Calculated properties

* TaIrSe4 in Pmn21, 193Ir Mössbauer spectrum: r2SCAN+rVV10 ⟨δ⟩ relative to Ir metal -0.53 mm/s
* orthorhombic Nb3WIr4 in No. 47, Mössbauer hyperfine parameters of 193Ir: r²SCAN ⟨δ⟩ relative to Ir metal 1.01 mm/s
* monoclinic Hf3Ir7Si4 in No. 12, Mössbauer hyperfine parameters of 193Ir: r²SCAN ⟨δ⟩ relative to Ir metal 0.13 mm/s
* RhIr5 in Cmmm, 193Ir Mössbauer spectrum: r²SCAN ⟨δ⟩ relative to Ir metal 0.17 mm/s
* Sr2Ir3As4 in Fmmm, 193Ir Mössbauer spectrum: r²SCAN ⟨δ⟩ relative to Ir metal -0.60 mm/s
* rhombohedral Sc3ZrIr4 in No. 166, Mössbauer hyperfine parameters of 193Ir: r²SCAN ⟨δ⟩ relative to Ir metal 1.29 mm/s